Simulation summary

In4AgCuAu2Te8 (Amm2), +2% biaxial strain parallel to (001)
functional: HSE
calculated bandgap energy: 0.2 eV

ThH2Br2 (R-3m)
functional: r2SCAN+rVV10
monolayer ionization potential: 7.41 eV
electron affinity of an isolated layer: 4.02 eV
layer thickness between outermost atomic planes: 4.41 Å
monolayer strain on release from the crystal: 0.0 %
bulk interlayer spacing: 8.16 Å
minimum interatomic separation between neighbouring layers: 3.75 Å

niobium monoxide (Pm-3m)
functional: r²SCAN
total magnetic moment per atom: 0.0 Bohr magnetons per atom

Mo-Ni-Ru compound Mo2NiRu (P4/mmm)
functional: r²SCAN
distance between nearest molybdenum atoms: 2.68 Å
nearest-neighbour bond length d(Ni–Ru): 2.68 Å

Mg-Au-In compound Mg2AuIn (Fm-3m)
functional: MACE-MPA-0 (machine-learned potential)
remark: without LO-TO splitting
maximum zone-center phonon frequency (no LO-TO splitting): 200 cm^-1

MnTa2S6 (manganese tantalum sulfide) (P-1)
functional: r2SCAN+U+rVV10 and HSE06
band center of the strongest IR absorption: 130 cm^-1
maximum IR mode intensity: 1699 km/mol
combined IR intensity of all vibrational modes: 5142 km/mol
largest ωLO among the polar modes: 428 cm^-1

Ca3ZnCoO6 (calcium zinc cobalt oxide) (C2/c)
functional: r2SCAN+U
magnitude of CQ(Co): 147 MHz
highest pure quadrupole resonance frequency of cobalt: 30.4 MHz

6H-SiC (000-1)–ErGa2 interface
functional: r²SCAN
γ_int: 1.59 J/m2